Crystal & Space group & Functional & R at λ = 450 nm [%] & R at λ = 550 nm [%] & R at λ = 633 nm [%] & R at λ = 650 nm [%] \\
\hline
rhombohedral Ca$_{2}$Pd$_{6}$P & #166 & DFT (r2SCAN) & 44 & 45 & 45 & 47 \\
cubic Mn$_{3}$Co$_{8}$Si$_{5}$ & #221 & DFT (r2SCAN) & 45 & 39 & 42 & 41 \\
hexagonal LaPdCu & #187 & DFT (r2SCAN) & 51 & 50 & 43 & 43 \\
tetragonal YCuAuGe$_{2}$ & #119 & DFT (r2SCAN) & 49 & 45 & 50 & 51 \\
orthorhombic Pd$_{3}$In$_{2}$P & #63 & DFT (r2SCAN) & 48 & 53 & 57 & 56 \\
orthorhombic Y$_{5}$In$_{2}$Si & #55 & DFT (r2SCAN) & 42 & 46 & 52 & 53 \\
orthorhombic IrPd$_{5}$Zn$_{6}$ & #65 & DFT (r2SCAN) & 50 & 53 & 55 & 55 \\
RhPt5Sn2 & Pbam & DFT (r2SCAN) & 60 & 64 & 64 & 64 \\
tetragonal Sr$_{2}$NiCu$_{3}$Sn$_{4}$ & #115 & DFT (r2SCAN) & 44 & 44 & 60 & 62 \\
monoclinic La$_{2}$Mg$_{3}$Ga$_{2}$ & #12 & DFT (r2SCAN) & 59 & 62 & 60 & 60 \\
cubic Ca$_{3}$Cu$_{4}$Zn$_{4}$ & #217 & DFT (r2SCAN) & 56 & 61 & 74 & 75 \\
monoclinic Zr$_{4}$Au$_{2}$In$_{5}$ & #10 & DFT (r2SCAN) & 51 & 52 & 55 & 55 \\
Ba2NiP2 & C2/m & r2SCAN+rVV10 & 31 & 36 & 35 & 36 \\
orthorhombic HfWB$_{2}$ & #38 & DFT (r2SCAN) & 46 & 54 & 58 & 59 \\
HfTiPd4Al2 & P-6m2 & DFT (r2SCAN) & 45 & 49 & 54 & 53 \\
D023 Cu3Zn & I4/mmm & DFT (r2SCAN) & 51 & 78 & 91 & 93 \\
ScCo4Zn8 & I4/mmm & DFT (r2SCAN) & 52 & 51 & 56 & 56 \\
tetragonal MoFeNi$_{6}$ & #123 & DFT (r2SCAN) & 65 & 67 & 69 & 69 \\
orthorhombic Sr$_{3}$Al$_{2}$Sn$_{3}$ & #63 & DFT (r2SCAN) & 54 & 50 & 47 & 46 \\
tetragonal HfNbIr$_{6}$ & #123 & DFT (r2SCAN) & 61 & 57 & 53 & 52 \\
tetragonal Ba$_{2}$Au$_{4}$In$_{2}$Al & #139 & DFT (r2SCAN) & 51 & 55 & 65 & 66 \\
ZrCuGeAs & P4/nmm & DFT (r2SCAN) & 46 & 50 & 49 & 50 \\
NiHfTe2 & Cmce & r2SCAN+rVV10 & 34 & 35 & 42 & 42 \\
Y2Cd3Pb3 & Pmmm & DFT (r2SCAN) & 63 & 67 & 69 & 70 \\
orthorhombic La$_{4}$Ni$_{3}$Ag & #25 & DFT (r2SCAN) & 52 & 54 & 55 & 55 \\
RbSe₃SnSr & Cmcm, no. 63 & r2SCAN+rVV10 & 16 & 14 & 14 & 14 \\
orthorhombic BaCuGe & #62 & DFT (r2SCAN) & 35 & 43 & 50 & 51 \\
CaAgBi2 & P4/mmm & r2SCAN+rVV10 & 55 & 62 & 71 & 71 \\
Ba2MgAu3Sn4 & P-4m2 & DFT (r2SCAN) & 48 & 47 & 49 & 49 \\
RbCr4O8 & I4/m & r2SCAN+U & 14 & 12 & 7 & 7 \\
monoclinic NdRuSi$_{2}$ & #11 & DFT (r2SCAN) & 41 & 44 & 42 & 42 \\
orthorhombic TmIrGe & #62 & DFT (r2SCAN) & 42 & 42 & 43 & 44 \\